Calculated properties

When Ta2O5 (tantala) (I4/mmm, No. 139) is calculated with r2SCAN, the total moment μ_tot is 0.00 μB per formula unit.
We ran optPBE-vdW on MnFe5Co2 (I4/mmm) (remark: another spin order may be lower) and found that its total moment μ_tot is 16.80 μB per formula unit.
When CaMgO2 (calcium magnesium oxide) (R-3m, No. 166) is calculated with r2SCAN, the total moment μ_tot is 0.00 μB per formula unit.
When Pt8Cr (I4/mmm, No. 139) is calculated with r2SCAN, the total moment μ_tot is 2.28 μB per formula unit.
We ran r2SCAN+rVV10 on Ga2Mg2TeS4 (P-3m1, No. 164) and found that its total moment μ_tot is 0.00 μB per formula unit.
When Rh3Pu (Pm-3m, No. 221) is calculated with PBE, the total moment μ_tot is 3.31 μB per formula unit.
When LaLiN2 (Amm2, No. 38) is calculated with r2SCAN, the total moment μ_tot is 0.00 μB per formula unit.
When InAu2Gd2 (P4/mbm, No. 127) is calculated with r2SCAN, the total moment μ_tot is 14.88 μB per formula unit.
When Mo3C2 (R-3m, No. 166) is calculated with r2SCAN, the total moment μ_tot is 0.00 μB per formula unit.
We ran r2SCAN+rVV10 on Sn2Cu2Pd (I4/mmm, No. 139) and found that its total moment μ_tot is 0.00 μB per formula unit.
When Co3Ta (Fmmm, No. 69) is calculated with PBEsol+SOC (remark: another spin order may be lower), the total moment μ_tot is 2.27 μB per formula unit.
We ran HSE06 on Ti6Zn3Li3O16 (P21, No. 4) and found that its total moment μ_tot is 0.00 μB per formula unit.
When CdIn2Te4 (cadmium indium telluride) (R-3m, No. 166) is calculated with r2SCAN+rVV10, the total moment μ_tot is 0.00 μB per formula unit.
When CdMg4S5 (P3m1, No. 156) is calculated with r2SCAN+rVV10, the total moment μ_tot is 0.00 μB per formula unit.
We ran LDA on VZrAs2Cl2 (Pm, No. 6) (remark: another spin order may be lower) and found that its total moment μ_tot is 0.66 μB per formula unit.
When PaLaN2Se (Cm, No. 8) is calculated with r2SCAN+rVV10, the total moment μ_tot is 0.00 μB per formula unit.
We ran optB86b-vdW+U on SnGdN (P4/nmm, No. 129) (remark: another spin order may be lower) and found that its total moment μ_tot is 6.65 μB per formula unit.
We ran HISS on Pd4NiCoSn2 (Pmmm) (remark: another spin order may be lower) and found that its total moment μ_tot is 1.91 μB per formula unit.
When V3HfS3Se5 (Pm, No. 6) is calculated with r2SCAN+D3(BJ) (remark: another spin order may be lower), the total moment μ_tot is 3.24 μB per formula unit.
When CuGd2CsTe4 (C2/m, No. 12) is calculated with r2SCAN (remark: the magnetic order is undecided), the total moment μ_tot is 2.33 μB per formula unit.
We ran TPSS on BiFeO4 (I41md, No. 109) (remark: other calculations of this phase find no net moment) and found that its total moment μ_tot is 3.05 μB per formula unit.
We ran r2SCAN on Gd3SbO7 (Cmcm) (remark: the magnetic order is undecided) and found that its total moment μ_tot is 0.00 μB per formula unit.
We ran r2SCAN on Ta2EuO6 (P4/mmm, No. 123) and found that its total moment μ_tot is 0.00 μB per formula unit.
When PbCu2Dy (Fm-3m, No. 225) is calculated with HISS (remark: another spin order may be lower), the total moment μ_tot is 4.85 μB per formula unit.
We ran HSE06 on Cu2MnCl4 (I-4) (remark: other calculations of this phase find no net moment) and found that its total moment μ_tot is 5.00 μB per formula unit.
When Ni3Fe3MgP4 (P-6m2, No. 187) is calculated with r2SCAN, the total moment μ_tot is 0.00 μB per formula unit.
We ran HSE06 on NiCu2I4 (I-42m, No. 121) and found that its total moment μ_tot is 0.00 μB per formula unit.
When Li2Fe3RuO8 (P4332) is calculated with r2SCAN+U (remark: the magnetic order is undecided), the total moment μ_tot is 12.00 μB per formula unit.
When tetragonal diiron boride (I4/mcm, No. 140) is calculated with SCAN, the total moment μ_tot is 4.58 μB per formula unit.
When CsHoCdTe3 (Cmcm) is calculated with PBE (remark: 4f moments left out), the total moment μ_tot is 0.00 μB per formula unit.
We ran r2SCAN on CrPdAu6 (P4/mmm) and found that its total moment μ_tot is 0.00 μB per formula unit.
When AlCuF6 (R-3, No. 148) is calculated with SOGGA, the total moment μ_tot is 2.0 μB per formula unit.